Simulation summary

Be5CN2 in P63mc was studied in HSE06, where its net spin moment equals 0.0 μB per atom.
Within r2SCAN+rVV10, CdLi2Si in P63/mmc is found to have a net spin moment of 0.0 μB per atom.
Within r2SCAN, CoMg2LaBa in P4/mmm is found to have a net spin moment of 0.0 μB per atom.
Ga2FeMn5 in P-4m2 was studied in r2SCAN, where its net spin moment equals 0.4 μB per atom.
MoW2Gd2O12 in P212121 was studied in HSE06 (remark: the magnetic order is undecided), where its net spin moment equals 0.0 μB per atom.
Within r2SCAN, Zr4FeSe8 in C2/m is found to have a net spin moment of 0.0 μB per atom.
CuCoO4 in Cmmm (using the IrCuO4 cell parameters) was studied in revTPSS, where its net spin moment equals 0.5 μB per atom.
Within r2SCAN+U, NpSr2Cs3O6 in C2/m is found to have a net spin moment of 0.2 μB per atom.
CoPdAu2In in P3m1 was studied in AM05, where its net spin moment equals 0.0 μB per atom.
Within PBEsol, Hf4MgN5 in I4/m is found to have a net spin moment of 0.0 μB per atom.
Within r2SCAN+U, MnCs2O4 in Cc is found to have a net spin moment of 0.1 μB per atom.
Yb3TaO6 in C2/m was studied in r2SCAN, where its net spin moment equals 0.1 μB per atom.
VCrF4 in C2/m was studied in r2SCAN+U (remark: the magnetic order is undecided), where its net spin moment equals 1.2 μB per atom.
Within r2SCANh, Ca3Bi2Ge3O12 in Ia-3d is found to have a net spin moment of 0.0 μB per atom.
K2CuSe2O8 in P-1 was studied in r2SCAN, where its net spin moment equals 0.1 μB per atom.
Within r2SCAN+rVV10, HgBi2S4 in C2/m is found to have a net spin moment of 0.0 μB per atom.
NaBi2FeO6 in R3 was studied in r2SCAN+U, where its net spin moment equals 0.0 μB per atom.
Within r2SCAN, VCa2O4F in P21/c is found to have a net spin moment of 0.0 μB per atom.
Within r2SCAN, AuV3C in Pm-3m is found to have a net spin moment of 0.0 μB per atom.
InPt8Fe2 in C2/m was studied in r2SCAN, where its net spin moment equals 0.8 μB per atom.
Within LAK, Fe3Mn5 in R32 is found to have a net spin moment of 3.2 μB per atom.
Within PBEsol, the Ni3Pt (100) surface in I4/mmm (thickness t = 3.6 Å) is found to have a net spin moment of 0.7 μB per atom.
Within r2SCAN, AlCuAgMn in F-43m (-2% biaxial strain parallel to (001)) is found to have a net spin moment of 1.0 μB per atom.
Within r2SCAN, Mg2K3H7 in I4/mmm is found to have a net spin moment of 0.0 μB per atom.